Computed values

1. Tb2Au5F21 (space group P-1): HSE06 hybrid DFT (remark: 4f levels left out) theoretical band gap E_g 4.0 eV
2. HfZrS3Se (space group Cm): HSE06+D3(BJ) (remark: doubtful: it includes the strain energy of another functional's geometry) formation energy per atom -1.8 eV per atom
3. HoWO4Cl (space group C2/m): r2SCAN meta-GGA hole eff. mass (c direction) 0.57 m_0
4. hexagonal LiMnBO3, at 300 K: r2SCAN+U lattice contribution to the thermal conductivity 9.9 W/(m·K), lattice thermal conductivity κ_pure of isotopically pure material 10 W/(m·K), lattice thermal conductivity at a grain size of 100 nm 6.8 W/(m·K), lattice thermal diffusivity 3.7 mm²/s, isochoric heat capacity Cv 2.72 MJ/(m³ K), heat-capacity-weighted mean anharmonic linewidth relative to frequency (%) 2.2